DFT results

[r2SCAN+U] Ca2NiMnO6 (P312): conventional cell volume = 124.3 Å³, number of formula units Z = 1
[r2SCAN+U] CuScO3 (R3c, #161): conventional cell volume (hexagonal axes, 30 atoms) = 313.5 Å³
[r2SCAN+SOC] Mg2Pb3S3Se2 (R-3m): volume of the conventional unit cell (hexagonal axes) = 717.9 Å³, number of atoms in the cell = 30, volume per atom = 23.93 Å³
[HSE06 hybrid DFT] fluorite-type GeO2: unit-cell volume = 105.5 Å³, number of formula units Z = 4
[DFT (PBE)] ZrSe2 (P42/nmc, #137): unit cell volume (6 atoms) = 145.7 Å³
[r2SCAN+rVV10] CuC10N2H6I4Cl2 (P-1): conventional cell volume = 434.5 Å³, number of atoms in the cell = 25
[SevenNet-0+D3(BJ) (machine-learned potential)] trigonal Te (remark: doubtful: this method may have relaxed the cell to another structure than the given one): unit cell volume (3 atoms) = 93.03 Å³
[PET-OMAD-S (machine-learned potential)] NaZnSeH (R-3m, #166): cell volume (hexagonal axes) = 434.2 Å³, number of atoms in the cell = 24
[DFT (PBE)] VN (P63/mmc, #194): cell volume = 34.71 Å³, number of formula units Z = 2
[PET-OMAD-S (machine-learned potential)] Cu2AlGaSe4 (I-4, #82): volume of the conventional unit cell = 342.1 Å³, number of formula units Z = 2, volume per atom = 21.38 Å³
[DFT (PBEsol)] BeHgZn8Se6Te4 (C2, #5): unit cell volume (40 atoms) = 977.2 Å³
[r2SCAN+rVV10] CsHgBrCl2 (P4/mbm, #127): volume of the conventional unit cell = 318.4 Å³, number of atoms in the cell = 10, volume per atom = 31.84 Å³
[r2SCAN meta-GGA] Y2RuPdZn (Imm2, #44): unit-cell volume (Z = 2) = 201.8 Å³
[PBE+U] TaSbO5 (Pm, #6): cell volume (Z = 1) = 98.44 Å³, volume per atom = 14.06 Å³
[r2SCAN+rVV10] TlLuSe2 (P63/mmc, #194): unit cell volume = 220.2 Å³, number of formula units Z = 2
[r2SCAN meta-GGA] Sc6Cu2Ag (Immm, #71): unit cell volume = 736.9 Å³, number of atoms in the cell = 36
[HSE06 hybrid DFT] Cs3Sn2I2Cl5 (I4/mmm, #139): cell volume V (24 atoms) = 959.8 Å³, volume per atom = 39.99 Å³
[r2SCAN+rVV10] Rb2ZrTe3 (P21/c, #14): cell volume (24 atoms) = 911.0 Å³
[optB86b-vdW] Na4PdSe2S (C2/m): volume of the unit cell (Z = 2) = 351.8 Å³
[DFT (PBEsol)] NaMg2AlSeS3 (Cm): volume of the unit cell (16 atoms) = 372.3 Å³
[r2SCAN meta-GGA] Hg4MgS5 (R-3m, #166): cell volume V (hexagonal axes) = 613.2 Å³, number of formula units Z = 3
[r2SCAN meta-GGA] Rh2FeAl (Fm-3m, #225): cell volume V (Z = 4) = 213.1 Å³
[r2SCAN meta-GGA] BaLa2ZnS5 (I4/mcm): unit cell volume = 877.0 Å³, number of atoms in the cell = 36
[DFT (PBE)] TaVSe5 (C2/m, #12): unit cell volume = 785.0 Å³, number of atoms in the cell = 28